{"formula": "In2PdZr (110) surface", "sg": "#63", "case": "d_slab = 8.1 Å", "xc": "WC", "remark": "doubtful: it includes the strain energy of another functional's geometry", "surface energy [J/m^2]": 1.6}